r2SCAN+rVV10 gives AsBO₃ (P2₁/c, monoclinic) a maximum phonon frequency of 1414 cm^-1, a maximum longitudinal phonon frequency at the Gamma point of 1414 cm^-1, a phonon band centre of 527 cm^-1, an equivalent Debye temperature for the first phonon frequency moment of 1011 K, a widest gap in the phonon density of states of 232 cm^-1 and a zero-point energy correction of 98.0 meV per atom. r2SCAN+U predicts that La4Ni3O10 (Cmce) (remark: has imaginary modes; may be too low, without LO-TO splitting) has a maximum phonon frequency of 618 cm^-1. r2SCAN+rVV10 gives O₅V₂ (C2/m, monoclinic) a maximum phonon frequency of 1103 cm^-1, a maximum longitudinal phonon frequency at the Gamma point of 1102 cm^-1, a phonon band centre of 424 cm^-1, an equivalent Debye temperature for the first phonon frequency moment of 814 K, a widest gap in the phonon density of states of 0 cm^-1 and a zero-point energy correction of 78.9 meV per atom. DFT-r2SCAN predicts that Cu₅La₅O₁₃ (P4/m, tetragonal) (remark: has imaginary modes; may be too low, without LO-TO splitting) has a maximum phonon frequency of 606 cm^-1. DFT-r2SCAN predicts that BaO₅Tb₂Zn (Pnma, orthorhombic) has a maximum phonon frequency of 611 cm^-1, a phonon band centre of 273 cm^-1, an equivalent Debye temperature for the first phonon frequency moment of 523 K, a widest gap in the phonon density of states of 0 cm^-1, a zero-point energy correction of 50.7 meV per atom and a constant-volume specific heat capacity at 298 K of 0.316 J/(g K). DFT-r2SCAN predicts that Ca₂O₆SbY (Pc, monoclinic) has a maximum phonon frequency of 714 cm^-1, a maximum longitudinal phonon frequency at the Gamma point of 714 cm^-1, a phonon band centre of 339 cm^-1, an equivalent Debye temperature for the first phonon frequency moment of 650 K, a widest gap in the phonon density of states of 11 cm^-1 and a zero-point energy correction of 63.0 meV per atom. DFT-r2SCAN predicts that SrCu2(TeO3)2Cl2 (P21) has a maximum phonon frequency of 757 cm^-1, a maximum longitudinal phonon frequency at the Gamma point of 757 cm^-1, a phonon band centre of 288 cm^-1, an equivalent Debye temperature for the first phonon frequency moment of 553 K, a widest gap in the phonon density of states of 55 cm^-1 and a zero-point energy correction of 53.6 meV per atom. DFT-r2SCAN gives Tb(SO₄)F·H₂O (P2₁/c, monoclinic) a maximum phonon frequency of 3713 cm^-1, a maximum longitudinal phonon frequency at the Gamma point of 3713 cm^-1, a phonon band centre of 695 cm^-1, an equivalent Debye temperature for the first phonon frequency moment of 1334 K, a widest gap in the phonon density of states of 1969 cm^-1 and a zero-point energy correction of 129.3 meV per atom. DFT-r2SCAN predicts that F₆GaLiPd (P3̄1c, trigonal) has a maximum phonon frequency of 581 cm^-1, a phonon band centre of 295 cm^-1, an equivalent Debye temperature for the first phonon frequency moment of 567 K, a widest gap in the phonon density of states of 0 cm^-1, a zero-point energy correction of 54.9 meV per atom and a constant-volume specific heat capacity at 298 K of 0.626 J/(g K). DFT-r2SCAN predicts that N₂PtSr₂ (I4/mmm, tetragonal) (remark: may be too low, without LO-TO splitting) has a maximum phonon frequency of 743 cm^-1. r2SCAN+U gives Ba₃CaFe₂O₉ (P6₃/mmc, hexagonal) a maximum phonon frequency of 755 cm^-1, a phonon band centre of 315 cm^-1, an equivalent Debye temperature for the first phonon frequency moment of 604 K, a widest gap in the phonon density of states of 53 cm^-1, a zero-point energy correction of 58.6 meV per atom and a constant-volume specific heat capacity at 298 K of 0.424 J/(g K). DFT-r2SCAN gives BaSi4O9 (P321) a maximum phonon frequency of 1132 cm^-1, a maximum longitudinal phonon frequency at the Gamma point of 1105 cm^-1, a phonon band centre of 522 cm^-1, an equivalent Debye temperature for the first phonon frequency moment of 1001 K, a widest gap in the phonon density of states of 69 cm^-1 and a zero-point energy correction of 97.0 meV per atom.